We ran DFT (r2SCAN) on orthorhombic Eu2O5Ti (temperature: 300 K) and found that its median phonon group velocity (heat-carrying modes, κ_max direction) is 2.6 km/s and its median lifetime of the phonons responsible for heat conduction along the easiest heat-flow direction is 15 ps.
We ran r2SCAN+rVV10 on Zn3(AsO4)2·8H2O in C2/m (temperature: 300 K) and found that its thermal-conductivity-weighted median phonon group velocity is 2.7 km/s and its median lifetime of the phonons responsible for heat conduction is 6.5 ps.
When O3-NaO2Rh (temperature: 600 K) is calculated with DFT (r2SCAN), the median group velocity of heat-carrying phonons along the direction of lowest thermal conductivity is 2.2 km/s and the τ_median of heat carriers along the axis of smallest κ is 9.8 ps.
We ran r2SCAN+rVV10 on Hg2GeO4 in Fddd (at 600 K) and found that its median group velocity of heat-carrying phonons along the direction of lowest thermal conductivity is 1.0 km/s and its τ_median of heat carriers along the axis of smallest κ is 6.4 ps.
When Li2B10H10 in P6422 (at 300 K) is calculated with DFT (r2SCAN), the thermal-conductivity-weighted median phonon group velocity is 2.7 km/s.
We ran DFT (r2SCAN) on Au4S3Tl2 in Pmmn (temperature: 300 K) and found that its median group velocity of heat-carrying phonons along the direction of lowest thermal conductivity is 0.69 km/s and its τ_median of heat carriers along the axis of smallest κ is 8.6 ps.
We ran r2SCAN+rVV10 on PdSe6Br2 in P-1 (at 600 K) and found that its median group velocity of heat-carrying phonons along the direction of lowest thermal conductivity is 0.84 km/s and its τ_median of heat carriers along the axis of smallest κ is 3.2 ps.
We ran DFT (r2SCAN) on KLaO12P4 in P21 (temperature: 300 K) and found that its thermal-conductivity-weighted median phonon group velocity is 2.5 km/s.
When BaCu2O3 in Cmmm (at 600 K) is calculated with DFT (r2SCAN), the median phonon group velocity (heat-carrying modes, κ_max direction) is 2.4 km/s and the median lifetime of the phonons responsible for heat conduction along the easiest heat-flow direction is 2.4 ps.
We ran DFT (r2SCAN) on Ni3S8Ta2 in Pbam (temperature: 300 K) and found that its median phonon group velocity (heat-carrying modes, κ_max direction) is 2.4 km/s and its median lifetime of the phonons responsible for heat conduction along the easiest heat-flow direction is 27 ps.
We ran r2SCAN+U on O5SiV2 in Fddd (temperature: 300 K) and found that its median phonon group velocity (heat-carrying modes, κ_max direction) is 3.3 km/s and its median lifetime of the phonons responsible for heat conduction along the easiest heat-flow direction is 4.2 ps.
We ran DFT (r2SCAN) on AgB2Ba2O6 in C2/m (temperature: 300 K) and found that its median group velocity of heat-carrying phonons along the direction of lowest thermal conductivity is 1.4 km/s and its τ_median of heat carriers along the axis of smallest κ is 7.8 ps.
We ran r2SCAN+rVV10 on Ba2BiInS5 in Cmc21 (temperature: 600 K) and found that its median group velocity of heat-carrying phonons along the direction of lowest thermal conductivity is 1.5 km/s and its τ_median of heat carriers along the axis of smallest κ is 11 ps.
When Cs2LiAl3F12 in R-3m (at 300 K) is calculated with DFT (r2SCAN), the median phonon group velocity (heat-carrying modes, κ_max direction) is 1.9 km/s and the median lifetime of the phonons responsible for heat conduction along the easiest heat-flow direction is 1.1 ps.
When ZrNBr in R-3m (at 600 K) is calculated with r2SCAN+rVV10, the median group velocity of heat-carrying phonons along the direction of lowest thermal conductivity is 1.6 km/s and the τ_median of heat carriers along the axis of smallest κ is 37 ps.
We ran DFT (r2SCAN) on Hg-1223 (Ba2Ca2Cu3HgO8) (temperature: 300 K) and found that its median phonon group velocity (heat-carrying modes, κ_max direction) is 2.1 km/s and its median lifetime of the phonons responsible for heat conduction along the easiest heat-flow direction is 2.4 ps.
When monoclinic CrI3 (temperature: 300 K) is calculated with r2SCAN+U+rVV10, the median group velocity of heat-carrying phonons along the direction of lowest thermal conductivity is 1.0 km/s and the τ_median of heat carriers along the axis of smallest κ is 28 ps.
When La2NI3 in C2/m (at 300 K) is calculated with r2SCAN+rVV10, the median group velocity of heat-carrying phonons along the direction of lowest thermal conductivity is 0.95 km/s and the τ_median of heat carriers along the axis of smallest κ is 22 ps.
We ran r2SCAN+rVV10 on KSmS2 in R-3m (at 600 K) and found that its median group velocity of heat-carrying phonons along the direction of lowest thermal conductivity is 1.7 km/s and its τ_median of heat carriers along the axis of smallest κ is 13 ps.
When Al3Ti in I4/mmm (temperature: 300 K) is calculated with DFT (r2SCAN), the median group velocity of heat-carrying phonons along the direction of lowest thermal conductivity is 3.2 km/s and the τ_median of heat carriers along the axis of smallest κ is 9.3 ps.
We ran r2SCAN+rVV10 on SrZrSe3 in Pnma (at 300 K) and found that its median phonon group velocity (heat-carrying modes, κ_max direction) is 1.6 km/s and its median lifetime of the phonons responsible for heat conduction along the easiest heat-flow direction is 4.5 ps.
When ClNSr2 in R-3m (temperature: 300 K) is calculated with DFT (r2SCAN), the median group velocity of heat-carrying phonons along the direction of lowest thermal conductivity is 1.8 km/s and the τ_median of heat carriers along the axis of smallest κ is 9.6 ps.
When ordered W0.25Mo0.75Se2 in P-6m2 (temperature: 600 K) is calculated with r2SCAN+rVV10, the median phonon group velocity (heat-carrying modes, κ_max direction) is 2.4 km/s and the median lifetime of the phonons responsible for heat conduction along the easiest heat-flow direction is 18 ps.
We ran DFT (r2SCAN) on Dy2Zn(SO4)2(TeO3)2 in P-1 (at 300 K) and found that its thermal-conductivity-weighted median phonon group velocity is 2.3 km/s.